With B3LYP, we obtain for ferberite (iron tungstate) (No. 13) (remark: in its own antiferromagnetic order) a magnetic moment of 0.0 μB per atom.